Simulation summary

Li5Y3 in Amm2, No. 38; HSE03 (remark: doubtful: the cell and its end members may not have kept one structure); mixing enthalpy (reference states: Li and Y, both in space group P63/mmc): 169.4 meV atom⁻¹